{"formula": "Hf2ZrSnO8", "sg": "I-42m, No. 121", "xc": "DFT-r2SCAN", "volume of the unit cell (24 atoms) [Å³]": 268.3}
{"formula": "Ti4Co4Sb3As", "sg": "P-43m", "xc": "DFT-PBE", "unit cell volume (12 atoms) [Å³]": 197.5}